First-principles data

1. monoclinic Rb2NiOs3O12 (space group #5): DFT (r2SCAN) E_hull 18 meV per atom, cohesive energy per atom 4.89 eV per atom, electronic density of states at the Fermi level N(EF) 0.21 per eV per atom, bare linear specific-heat coefficient γb 9.0 mJ/(mol K²), D_calc 6.45 g cm⁻³, formation energy E_f calculated with spin–orbit coupling (SOC) -1.307 eV per atom
2. monoclinic Ta2Mo5 (space group #12): PBEsol+DMFT γ 9.058 mJ/(mol K²)
3. FeB-type MnB (space group Pnma): PBEsol+DMFT γ 19.380 mJ/(mol K²); vs experiment: Sommerfeld coefficient = 5.48 mJ/(mol K²)
4. CrMoRu6Al4 (space group Amm2): PBEsol+DMFT γ 52.82 mJ/(mol K²)
5. rhombohedral Mn2As3 (space group #167): DFT (r2SCAN) E_hull 145 meV per atom, cohesive energy per atom 3.23 eV per atom, electronic density of states at the Fermi level N(EF) 0.35 per eV per atom, bare linear specific-heat coefficient γb 4.15 mJ/(mol K²), D_calc 6.30 g cm⁻³
6. Hf3Pd2CuZn3 (space group P-62m): DFT (r2SCAN) E_hull 9 meV per atom, cohesive energy per atom 4.42 eV per atom, electronic density of states at the Fermi level N(EF) 0.69 per eV per atom, bare linear specific-heat coefficient γb 14.67 mJ/(mol K²), D_calc 11.28 g cm⁻³, formation energy E_f calculated with spin–orbit coupling (SOC) -0.466 eV per atom
7. orthorhombic La3PtO7 (space group #63): DFT (r2SCAN) constant-volume heat capacity (Cv, 50 K) 50 J/(mol K), constant-volume heat capacity (Cv, 100 K) 109 J/(mol K), constant-volume heat capacity (Cv, 200 K) 190 J/(mol K), constant-volume heat capacity (Cv, 298 K) 228 J/(mol K), constant-volume heat capacity (Cv, 600 K) 261 J/(mol K), constant-volume heat capacity (Cv, 1000 K) 270 J/(mol K)
8. CuZn2GaTe4 (space group I-42m): a learned potential, quasi-harmonic to first order, at constant pressure, without any electrons' part, on a structure that the potential relaxed and DFT didn't MLIP-predicted specific heat at constant pressure at room temperature 192.8 J/(mol K)
9. orthorhombic ZrSn2SiO8 (space group #35): DFT (PBEsol) lowest q = 0 optical phonon frequency ν_opt (minus sign if imaginary) 102.4 cm-1, one-third of the trace of the high-frequency dielectric tensor 4.543, average linear thermal expansion coefficient at room temperature 3.576 ppm/K, Grüneisen parameter at room temperature 0.847, CP(T = 300 K) 218.5 J/(mol K), S(298.15 K) 195.6 J/(mol K)
10. Sr3(BO3)2 (space group R-3c): self-consistent phonons (a learned potential corrected by r2SCAN, on DFT's structure as the potential relaxed it when warm) minimum T with no imaginary phonon modes (SCPH + r²SCAN-corrected MLIP) 0.0 K, σ^A (300 K, SCPH, r2SCAN-corrected MLIP, no zero-point motion) 0.21, static-limit frequency of the lowest-lying mode that doubles the unit cell, from SCPH at room temperature with a machine-learned potential corrected to the r2SCAN level 41 cm-1, static ω(Γ) of the lowest optical branch at room temperature (SCPH, ML potential corrected to r2SCAN) 49 cm-1, static frequency of the softest supercell mode at room temperature from SCPH with an r2SCAN-corrected MLIP 41 cm-1, lattice vibrational entropy at room temperature (SCPH, ML force field corrected to r2SCAN) 217 J/(mol K)
11. La2AcSb3 (space group Immm): r2SCAN+rVV10 E_hull 9 meV per atom, cohesive energy per atom 4.95 eV per atom, electronic density of states at the Fermi level N(EF) 0.05 per eV per atom, bare linear specific-heat coefficient γb 0.78 mJ/(mol K²), D_calc 6.66 g cm⁻³, formation energy E_f calculated with spin–orbit coupling (SOC) -1.510 eV per atom
12. tetragonal LaRhNiSnAs(100) slab (space group #129), 4.3 Å film: PBEsol+DMFT γ 9.475 mJ/(mol K²)